First-principles data

At the LDA level, a neutral Mg antisite on the Sc site (MgSc) in Au4ScMg2Sr (R-3m, rhombohedral) (32-atom cell, from the pure elements) (remark: doubtful: it includes the strain energy of another functional's geometry) shows a defect formation enthalpy ΔHf of 0.71 eV. According to MACE-MPA-0 (machine-learned potential), a neutral Ru self-interstitial (Ru_{i}) in SnRuLa (C2/m, monoclinic) (36-atom cell, from the pure elements) has a defect formation enthalpy ΔHf of 1.60 eV. At the TM level, a neutral Cd antisite on the Hg site (CdHg) (next to 3 S and 1 Se) in HgCdSSe (Cm, monoclinic) (32-atom cell, from the pure elements) (remark: doubtful: it includes the strain energy of another functional's geometry) shows a defect formation enthalpy ΔHf of -0.92 eV. At the LDA level, a neutral Ni vacancy defect (VNi) (8-fold site) in Sn3Cu2AuNi6 (I4/mmm, tetragonal) (24-atom cell, from the pure elements) (remark: doubtful: it includes the strain energy of another functional's geometry) shows a defect formation enthalpy ΔHf of 0.60 eV. At the PBEsol level, a neutral Ca self-interstitial (Ca_{i}) in Zn4CaSi3 (P4/mmm, tetragonal) (32-atom cell, from the pure elements) shows a defect formation enthalpy ΔHf of 0.84 eV. At the r²SCAN level, a neutral N vacancy defect (VN) in SnY4N2S (P-6m2, hexagonal) (32-atom cell, from the pure elements) shows a defect formation enthalpy ΔHf of 4.74 eV. At the r²SCAN level, a neutral Pd vacancy defect (VPd) (site 1 of 2) in InPd3Nb12 (Pmmm, orthorhombic) (32-atom cell, from the pure elements) shows a defect formation enthalpy ΔHf of 3.85 eV. According to PET-OMAD-S (machine-learned potential), a neutral Ag self-interstitial (Ag_{i}) in AgY4 (I4/m, tetragonal) (25-atom cell, Ag-rich) has a defect formation enthalpy ΔHf of 0.53 eV. According to r2SCAN+rVV10, a neutral Te vacancy defect (VTe) in AlSiTe (R-3m, rhombohedral) (Te-rich) has a defect formation enthalpy ΔHf of 2.87 eV. According to r²SCAN, a neutral Cr vacancy defect (VCr) in Au5Cr (Cmmm, orthorhombic) (24-atom cell, Au-rich) has a defect formation enthalpy ΔHf of 0.41 eV. At the rVV10 level, a neutral Mo vacancy defect (VMo) in MoZr2Ge6 (C222, orthorhombic) (36-atom cell, from the pure elements) (remark: doubtful: it includes the strain energy of another functional's geometry) shows a defect formation enthalpy ΔHf of 1.95 eV. According to r2SCAN+SOC, a neutral S self-interstitial (S_{i}) in Mo3S3I (R-3, rhombohedral) (28-atom cell, from the pure elements) (remark: doubtful: it includes the strain energy of another functional's geometry) has a defect formation enthalpy ΔHf of 2.06 eV. At the PBEsol level, a neutral H interstitial in PdGaO2 (P63/mmc) (32-atom cell, from the pure elements) shows a defect formation enthalpy ΔHf of -0.32 eV. At the PBEsol level, a neutral Cd vacancy defect (VCd) (next to 1 Se and 3 Te) in Hg2Cd3Se2Te3 (Cm, monoclinic) (30-atom cell, from the pure elements) (remark: doubtful) shows a defect formation enthalpy ΔHf of 2.35 eV. According to r²SCAN, a neutral Pd vacancy defect (VPd) in Pd2TbGe2 (I4/mmm, tetragonal) (Pd-rich) has a defect formation enthalpy ΔHf of 1.27 eV. At the r²SCAN level, a neutral Y vacancy defect (VY) in Al7Ag2Y3 (R-3m, rhombohedral) (site 6c at 0 0 0.14, Y-rich) shows a defect formation enthalpy ΔHf of 3.04 eV. According to MS-PBEl, a neutral Sc vacancy (site 1 of 2) in Sc6O5 (C2/m) (33-atom cell, O-rich) (remark: doubtful: it includes the strain energy of another functional's geometry) has a defect formation enthalpy ΔHf of -4.57 eV. At the HSE06 level, a neutral Ag antisite on the Bi site (AgBi) in BiZnAg (C2/m, monoclinic) (24-atom cell, from the pure elements) (remark: doubtful: it includes the strain energy of another functional's geometry) shows a defect formation enthalpy ΔHf of 0.17 eV. At the PBEsol level, a neutral B interstitial in Y6BiSe5 (C2/m) (36-atom cell, from the pure elements) shows a defect formation enthalpy ΔHf of 2.80 eV. According to r²SCAN, a neutral S vacancy in AgCuCdSiS4 (Pc) (S-rich) has a defect formation enthalpy ΔHf of 2.53 eV. According to HSE06, a neutral Cu antisite on the Y site (CuY) in CuY3Mg3Ge2 (P-62m, hexagonal) (27-atom cell, from the pure elements) (remark: doubtful: it includes the strain energy of another functional's geometry) has a defect formation enthalpy ΔHf of 2.73 eV. According to r²SCAN, a neutral Bi vacancy defect (VBi) in orthorhombic MoBi2O6 (site 4a at 0.03 0.08 0.01, Bi-rich) has a defect formation enthalpy ΔHf of 6.36 eV. At the HSE06 level, a neutral Ge-on-Zn antisite (4-fold site) in Zn4SnGeO8 (C2/m) (28-atom cell, from the pure elements) shows a defect formation enthalpy ΔHf of 2.75 eV. According to PBEsol, a neutral In vacancy defect (VIn) (site 4 of 5) in GaIn5As6 (P3m1, trigonal) (36-atom cell, from the pure elements) (remark: doubtful) has a defect formation enthalpy ΔHf of 3.02 eV. According to revTPSS, a neutral Ge vacancy (site 6 of 13) in Sn3Ge13 (Cm) (48-atom cell, Ge-rich) (remark: doubtful: it includes the strain energy of another functional's geometry) has a defect formation enthalpy ΔHf of 1.52 eV. According to r²SCAN, a neutral P vacancy defect (VP) in AuSrP (Pmmm, orthorhombic) (24-atom cell, from the pure elements) has a defect formation enthalpy ΔHf of 1.52 eV. According to revTPSS, neutral H in an interstitial position (H_{i}) in BiTl2ScS4 (P2/m, monoclinic) (32-atom cell, from the pure elements) (remark: doubtful: it includes the strain energy of another functional's geometry) has a defect formation enthalpy ΔHf of 1.63 eV. According to HSE06, a neutral Se antisite on the S site (SeS) (site 2 of 3) in a sheet of WNbS3Se (36-atom cell, from the pure elements) (remark: doubtful: it includes the strain energy of another functional's geometry) has a defect formation enthalpy ΔHf of 0.27 eV. According to r²SCAN, a neutral Si vacancy in epsilon-FeSi (P213) (Si-rich) has a defect formation enthalpy ΔHf of 2.28 eV. According to r²SCAN, a neutral vacancy (VPt) in Pt (Pt-rich) has a defect formation enthalpy ΔHf of 0.56 eV. In the lab, Pt (Fm-3m) shows a vacancy formation energy of 1.4 eV (quenched-in resistivity). At the PBEsol level, a neutral Al vacancy defect (VAl) (site 1 of 3) in Al3InN3P (Pm, monoclinic) (32-atom cell, from the pure elements) shows a defect formation enthalpy ΔHf of 5.97 eV. At the BEEF-vdW level, a neutral O vacancy defect (VO) (next to 1 Sn) in Sn3LaBa4O12 (Im-3m, cubic) (40-atom cell, from the pure elements) (remark: doubtful: it includes the strain energy of another functional's geometry) shows a defect formation enthalpy ΔHf of 0.41 eV.